We ran r2SCAN + spin-orbit coupling on electron transport in orthorhombic GeTeSe (space group Immm) (remark: The undoped crystal's own electrons and holes change the coefficient by 10 μV/K or more up to 10²¹ per cm³ at 300 K, up to 10²¹ at 600 K and up to 10²¹ at 900 K, and the second set's often at heavier doping and lower temperature too. Those values, of which some even have their sign reversed, hang on the overlap, and on giving electrons and holes the same relaxation time. r2SCAN can close a real gap) and found that its Seebeck coefficient at 300 K (doping 1e+18 per cm³) is 6 μV/K, its Seebeck coefficient at 300 K (doping 1e+19 per cm³) is 5 μV/K, its Seebeck coefficient at 300 K (doping 1e+20 per cm³) is 3 μV/K and its Seebeck coefficient at 300 K (doping 1e+21 per cm³) is -13 μV/K.

When p-type carriers in monoclinic BiS2 (space group C2/m) is calculated with r2SCAN + spin-orbit coupling (remark: The undoped crystal's own electrons and holes change the coefficient by 10 μV/K or more up to 10¹⁸ per cm³ at 900 K, and the second set's often at heavier doping and lower temperature too. Those values hang on the gap, and on giving electrons and holes the same relaxation time. r2SCAN usually makes a gap too narrow. HSE06 gives these bands a gap of 1.23 eV), the Seebeck coefficient at 300 K (doping 1e+18 per cm³) is 524 μV/K, the Seebeck coefficient at 300 K (doping 1e+19 per cm³) is 331 μV/K, the Seebeck coefficient at 300 K (doping 1e+20 per cm³) is 171 μV/K and the Seebeck coefficient at 300 K (doping 1e+21 per cm³) is 53 μV/K.

We ran HSE06 + spin-orbit coupling on holes in Li(NH3)B3H8 (space group Cc) (remark: The holes are so heavy that they may hop rather than move in bands, which the calculation assumes) and found that its Seebeck coefficient at 300 K (doping 1e+18 per cm³) is 760 μV/K, its Seebeck coefficient at 300 K (doping 1e+19 per cm³) is 562 μV/K, its Seebeck coefficient at 300 K (doping 1e+20 per cm³) is 363 μV/K and its Seebeck coefficient at 300 K (doping 1e+21 per cm³) is 163 μV/K.

We ran HSE06 + spin-orbit coupling on electron transport in orthorhombic GaRbCl4 (space group Pnma) and found that its Seebeck coefficient at 300 K (doping 1e+18 per cm³) is -411 μV/K, its Seebeck coefficient at 300 K (doping 1e+19 per cm³) is -220 μV/K, its Seebeck coefficient at 300 K (doping 1e+20 per cm³) is -73 μV/K and its Seebeck coefficient at 300 K (doping 1e+21 per cm³) is -30 μV/K.

We ran HSE06 + spin-orbit coupling on holes in Zr3N4 (space group Pnma) and found that its Seebeck coefficient at 300 K (doping 1e+18 per cm³) is 465 μV/K, its Seebeck coefficient at 300 K (doping 1e+19 per cm³) is 271 μV/K, its Seebeck coefficient at 300 K (doping 1e+20 per cm³) is 111 μV/K and its Seebeck coefficient at 300 K (doping 1e+21 per cm³) is 42 μV/K.

When p-type carriers in monoclinic ZnC4N2H4I2 (space group P2_1/m) is calculated with r2SCAN + spin-orbit coupling, the Seebeck coefficient at 300 K (doping 1e+18 per cm³) is 696 μV/K, the Seebeck coefficient at 300 K (doping 1e+19 per cm³) is 497 μV/K, the Seebeck coefficient at 300 K (doping 1e+20 per cm³) is 300 μV/K and the Seebeck coefficient at 300 K (doping 1e+21 per cm³) is 108 μV/K.

We ran r2SCAN + spin-orbit coupling on electron transport in orthorhombic AlY3C3 (space group Pmma) (remark: The undoped crystal's own electrons and holes change the coefficient by 10 μV/K or more up to 10²¹ per cm³ at 300 K, up to 10²¹ at 600 K and up to 10²¹ at 900 K, and the second set's often at heavier doping and lower temperature too. Those values, of which some even have their sign reversed, hang on the overlap, and on giving electrons and holes the same relaxation time. r2SCAN can close a real gap. HSE06 gives these bands no gap) and found that its Seebeck coefficient at 300 K (doping 1e+18 per cm³) is 2 μV/K, its Seebeck coefficient at 300 K (doping 1e+19 per cm³) is 2 μV/K, its Seebeck coefficient at 300 K (doping 1e+20 per cm³) is 2 μV/K and its Seebeck coefficient at 300 K (doping 1e+21 per cm³) is 2 μV/K.

We ran r2SCAN + spin-orbit coupling on electron transport in orthorhombic InBiS3 (space group Pnma) and found that its Seebeck coefficient at 300 K (doping 1e+18 per cm³) is -429 μV/K, its Seebeck coefficient at 300 K (doping 1e+19 per cm³) is -237 μV/K, its Seebeck coefficient at 300 K (doping 1e+20 per cm³) is -85 μV/K and its Seebeck coefficient at 300 K (doping 1e+21 per cm³) is -20 μV/K.

When holes in LiCaSb (space group Pnma) is calculated with HSE06 + spin-orbit coupling, the Seebeck coefficient at 300 K (doping 1e+18 per cm³) is 328 μV/K, the Seebeck coefficient at 300 K (doping 1e+19 per cm³) is 152 μV/K and the Seebeck coefficient at 300 K (doping 1e+20 per cm³) is 63 μV/K.

We ran HSE06 + spin-orbit coupling on electron transport in orthorhombic CuK2P (space group Cmcm) and found that its Seebeck coefficient at 300 K (doping 1e+18 per cm³) is -400 μV/K, its Seebeck coefficient at 300 K (doping 1e+19 per cm³) is -211 μV/K and its Seebeck coefficient at 300 K (doping 1e+20 per cm³) is -68 μV/K.

When p-type carriers in monoclinic BiNa3O4 (space group P2/c) is calculated with HSE06 + spin-orbit coupling, the Seebeck coefficient at 300 K (doping 1e+18 per cm³) is 662 μV/K, the Seebeck coefficient at 300 K (doping 1e+19 per cm³) is 463 μV/K and the Seebeck coefficient at 300 K (doping 1e+20 per cm³) is 268 μV/K.

When electron transport in rhombohedral Pt3Ca2O8 (space group R-3m) is calculated with r2SCAN + spin-orbit coupling, the Seebeck coefficient at 300 K (doping 1e+18 per cm³) is -708 μV/K, the Seebeck coefficient at 300 K (doping 1e+19 per cm³) is -509 μV/K, the Seebeck coefficient at 300 K (doping 1e+20 per cm³) is -312 μV/K and the Seebeck coefficient at 300 K (doping 1e+21 per cm³) is -121 μV/K.

When p-type carriers in monoclinic Y2O3 (space group C2/m) is calculated with HSE06 + spin-orbit coupling, the Seebeck coefficient at 300 K (doping 1e+18 per cm³) is 692 μV/K, the Seebeck coefficient at 300 K (doping 1e+19 per cm³) is 495 μV/K, the Seebeck coefficient at 300 K (doping 1e+20 per cm³) is 307 μV/K and the Seebeck coefficient at 300 K (doping 1e+21 per cm³) is 152 μV/K.

We ran HSE06 + spin-orbit coupling on holes in Y2ScN3 (space group P-3m1) and found that its Seebeck coefficient at 300 K (doping 1e+18 per cm³) is 470 μV/K, its Seebeck coefficient at 300 K (doping 1e+19 per cm³) is 282 μV/K, its Seebeck coefficient at 300 K (doping 1e+20 per cm³) is 132 μV/K and its Seebeck coefficient at 300 K (doping 1e+21 per cm³) is 40 μV/K.

We ran HSE06 + spin-orbit coupling on p-type carriers in cubic Cd4Te3Se (space group P-43m) and found that its Seebeck coefficient at 300 K (doping 1e+18 per cm³) is 472 μV/K, its Seebeck coefficient at 300 K (doping 1e+19 per cm³) is 278 μV/K, its Seebeck coefficient at 300 K (doping 1e+20 per cm³) is 111 μV/K and its Seebeck coefficient at 300 K (doping 1e+21 per cm³) is 32 μV/K.

When electrons in Pr2O2S (space group P-3m1) is calculated with r2SCAN + spin-orbit coupling, the Seebeck coefficient at 300 K (doping 1e+18 per cm³) is -500 μV/K, the Seebeck coefficient at 300 K (doping 1e+19 per cm³) is -304 μV/K, the Seebeck coefficient at 300 K (doping 1e+20 per cm³) is -129 μV/K and the Seebeck coefficient at 300 K (doping 1e+21 per cm³) is -33 μV/K.

We ran HSE06 + spin-orbit coupling on p-type carriers in rhombohedral Cr2PbRb2O8 (space group R-3m) (remark: The holes are so heavy that they may hop rather than move in bands, which the calculation assumes) and found that its Seebeck coefficient at 300 K (doping 1e+18 per cm³) is 776 μV/K, its Seebeck coefficient at 300 K (doping 1e+19 per cm³) is 578 μV/K, its Seebeck coefficient at 300 K (doping 1e+20 per cm³) is 380 μV/K and its Seebeck coefficient at 300 K (doping 1e+21 per cm³) is 180 μV/K.

We ran HSE06 + spin-orbit coupling on holes in LaAl3O6 (space group C2/c) and found that its Seebeck coefficient at 300 K (doping 1e+18 per cm³) is 636 μV/K, its Seebeck coefficient at 300 K (doping 1e+19 per cm³) is 438 μV/K, its Seebeck coefficient at 300 K (doping 1e+20 per cm³) is 248 μV/K and its Seebeck coefficient at 300 K (doping 1e+21 per cm³) is 91 μV/K.

We ran HSE06 + spin-orbit coupling on electron transport in monoclinic Ca2PdP2O8 (space group C2/m) and found that its Seebeck coefficient at 300 K (doping 1e+18 per cm³) is -736 μV/K, its Seebeck coefficient at 300 K (doping 1e+19 per cm³) is -537 μV/K, its Seebeck coefficient at 300 K (doping 1e+20 per cm³) is -338 μV/K and its Seebeck coefficient at 300 K (doping 1e+21 per cm³) is -130 μV/K.

When p-type carriers in rhombohedral LuSF (space group R-3m) is calculated with r2SCAN + spin-orbit coupling, the Seebeck coefficient at 300 K (doping 1e+18 per cm³) is 469 μV/K, the Seebeck coefficient at 300 K (doping 1e+19 per cm³) is 279 μV/K, the Seebeck coefficient at 300 K (doping 1e+20 per cm³) is 137 μV/K and the Seebeck coefficient at 300 K (doping 1e+21 per cm³) is 47 μV/K.

We ran HSE06 + spin-orbit coupling on p-type carriers in tetragonal GaAg2BS4 (space group I-4) and found that its Seebeck coefficient at 300 K (doping 1e+18 per cm³) is 604 μV/K, its Seebeck coefficient at 300 K (doping 1e+19 per cm³) is 407 μV/K, its Seebeck coefficient at 300 K (doping 1e+20 per cm³) is 223 μV/K and its Seebeck coefficient at 300 K (doping 1e+21 per cm³) is 102 μV/K.

When holes in LiY(CN2)2 (space group Pbcn) is calculated with r2SCAN + spin-orbit coupling, the Seebeck coefficient at 300 K (doping 1e+18 per cm³) is 620 μV/K, the Seebeck coefficient at 300 K (doping 1e+19 per cm³) is 423 μV/K, the Seebeck coefficient at 300 K (doping 1e+20 per cm³) is 237 μV/K and the Seebeck coefficient at 300 K (doping 1e+21 per cm³) is 98 μV/K.

We ran HSE06 + spin-orbit coupling on electron transport in rhombohedral Cu4SrAs2 (space group R-3m) and found that its Seebeck coefficient at 300 K (doping 1e+18 per cm³) is -10 μV/K, its Seebeck coefficient at 300 K (doping 1e+19 per cm³) is -10 μV/K, its Seebeck coefficient at 300 K (doping 1e+20 per cm³) is -11 μV/K and its Seebeck coefficient at 300 K (doping 1e+21 per cm³) is -12 μV/K.

When electrons in BaZnO2 (space group P3121) is calculated with HSE06 + spin-orbit coupling, the Seebeck coefficient at 300 K (doping 1e+18 per cm³) is -372 μV/K, the Seebeck coefficient at 300 K (doping 1e+19 per cm³) is -184 μV/K and the Seebeck coefficient at 300 K (doping 1e+20 per cm³) is -54 μV/K.